DFT results

Calculations on C₈H₁₇NSSi [P1̄, #2] with r²SCAN+rVV10 yield a volume of 9.6 Å³/atom.